DFT results

Within r2SCAN+U, CaFeInO$_4$ (Cmcm, orthorhombic) is found to have an a-axis hole effective mass of 0.83 m0 and a m$_h$* along b of 3.6 m0.

Within r2SCAN+rVV10, Rb$_3$La$_2$PuTe$_6$ (C2/m, monoclinic) is found to have a hole effective mass m$_h$* at 5° from [100] of 1.9 m0, a m$_h$* along b of 6.0 m0 and a hole eff. mass (5° from ab-plane normal) of 20 m0.

Within r2SCAN, NaGd$_2$RuO$_6$ (P2$_1$/c, monoclinic) is found to have a m$_h$* along b of 3.0 m0 and a m* of holes at 22° from the normal to (100) of 4.2 m0.

Within r2SCAN+rVV10, C$_{11}$H$_{13}$NO (P2$_1$, monoclinic) is found to have a hole effective mass perpendicular to the bc plane of 3.2 m0, a m$_h$* along b of 6.2 m0 and a hole effective mass along c of 36 m0.

FeAmO3 (Pnma) was studied in r2SCAN+U, where its m$_h$* along b equals 2.1 m0, its a-axis hole effective mass equals 4.1 m0 and its hole effective mass along c equals 4.3 m0.

Within r2SCAN, CeGdO$_2$S (P3m1, trigonal) is found to have a hole effective mass in the ab plane of 20 m0.

CaAg$_2$MgF$_6$ (P2$_1$/c, monoclinic) was studied in r2SCAN, where its a-axis hole effective mass equals 9.4 m0 and its m$_h$* along b equals 28 m0.

WNbSr₂N₅ (Cmc2₁, No. 36) was studied in r2SCAN, where its a-axis hole effective mass equals 1.6 m0, its m$_h$* along b equals 2.1 m0 and its hole effective mass along c equals 2.6 m0.

Sc$_2$CBr$_2$ (P$\bar{3}$m1, trigonal) was studied in r2SCAN+rVV10, where its hole effective mass in the ab plane equals 0.78 m0 and its hole effective mass along c equals 12 m0.

Ge4SiSe6 (Cc) was studied in r2SCAN+rVV10, where its hole effective mass m$_h$* at 7° from [100] equals 0.44 m0, its m$_h$* along b equals 1.4 m0 and its hole eff. mass (7° from ab-plane normal) equals 1.9 m0.

Sr3GeO (Imma) was studied in r2SCAN+rVV10, where its hole effective mass along c equals 0.14 m0, its a-axis hole effective mass equals 0.19 m0 and its m$_h$* along b equals 0.31 m0.

Within r2SCAN+rVV10, HgC$_4$N$_2$H$_4$Cl$_2$ (Imma, orthorhombic) is found to have a m$_h$* along b of 0.97 m0, an a-axis hole effective mass of 2.1 m0 and a hole effective mass along c of 10 m0.